Calculated properties

With PBEsol, we obtain for Ni7Si in Fm-3m a net moment of 2.47 μB per formula unit.

Calculations on CoAuAl in F-43m with PBEsol (remark: not the ground state) yield a net moment of 1.39 μB per formula unit.

With r2SCAN+rVV10, we obtain for CaBi4O9 in Cmc21 a net moment of 0.00 μB per formula unit.

With WC, we obtain for CoNiO2 in R-3m a net moment of 1.00 μB per formula unit.

With r²SCAN, we obtain for CsBrCl2 (cesium bromodichloride) in Pa-3 a net moment of 0.00 μB per formula unit.

Calculations on KLi2Ba2F7 in I4/mmm with r2SCAN+rVV10 yield a net moment of 0.00 μB per formula unit.

With r²SCAN, we obtain for δ-ZrH2 in Fm-3m a net moment of 0.00 μB per formula unit.

Calculations on Co5Si in Cmmm with BEEF-vdW yield a net moment of 6.5 μB per formula unit.

With PBEsol+SOC, we obtain for Hf3FeCo2Pt6 in C2/m (remark: another spin order may be lower) a net moment of 3.62 μB per formula unit.

Calculations on MnFe3 in P4/mmm with AM05 (remark: other calculations of this phase find no net moment) yield a net moment of 7.22 μB per formula unit.

Calculations on Sr4Ti3Nb2O15 in R-3m with HSE06 yield a net moment of 0.00 μB per formula unit.

With r²SCAN, we obtain for Na4TaN3 in Ibca a net moment of 0.00 μB per formula unit.

With r²SCAN, we obtain for ZnNb2S4 in F-43m a net moment of 0.00 μB per formula unit.

Calculations on V2NiAl7 in I4/mmm with r²SCAN yield a net moment of 0.00 μB per formula unit.

Calculations on c-boron monoarsenide with HSE06 yield a net moment of 0.00 μB per formula unit.

With r2SCAN+rVV10, we obtain for LaMgAsI2 in P2/m a net moment of 0.00 μB per formula unit.

Calculations on AgNi2GaF8 in Cmmm with HSE06 (remark: other calculations of this phase find no net moment) yield a net moment of 4.00 μB per formula unit.

With vdW-DF3-opt2, we obtain for Ni2In-type MnPtGa (remark: in its own antiferromagnetic order) a net moment of 0.00 μB per formula unit.

Calculations on Ta5N3 in P63/mmc with r²SCAN yield a net moment of 0.00 μB per formula unit.

With PBEsol, we obtain for MnCo2Zn3 in Cmmm (remark: another spin order may be lower) a net moment of 5.25 μB per formula unit.

Calculations on FeCo2Sb in I4/mmm with HSE12s (remark: doubtful: the cell isn't fully relaxed; another spin order may be lower) yield a net moment of 6.99 μB per formula unit.

With r²SCAN, we obtain for Rb2OsAs2 in Ibam a net moment of 0.00 μB per formula unit.

Calculations on Re2B3 in P63/mmc with r²SCAN yield a net moment of 0.00 μB per formula unit.

Calculations on awaruite (FeNi3) with r²SCAN yield a net moment of 5.28 μB per formula unit.

Calculations on Ag2GeO3 (silver metagermanate) in P212121 with HSE06 yield a net moment of 0.00 μB per formula unit.

Calculations on FeOs2RuAl8 in Pm with r²SCAN (remark: another spin order may be lower) yield a net moment of 1.29 μB per formula unit.

With optB86b-vdW, we obtain for Fe7Al in Fm-3m a net moment of 15.49 μB per formula unit.

Calculations on InVF6 in P-31c with r2SCAN+U yield a net moment of 2.0 μB per formula unit.

With PBE+U, we obtain for Gd3Zn4Ge4 in Immm (remark: another spin order may be lower) a net moment of 22.05 μB per formula unit.

Calculations on CaSn4 in R-3m with r²SCAN yield a net moment of 0.00 μB per formula unit.

With r²SCAN, we obtain for Zn2Ga10SiAs2Te13 in P1 a net moment of 0.00 μB per formula unit.

Calculations on α-beryllium dichloride in Ibam with r2SCAN0 yield a net moment of 0.00 μB per formula unit.